- Sc2WB6 (P6/mmm): DFT (PBEsol) cell volume V 81.97 Å³, number of formula units Z 1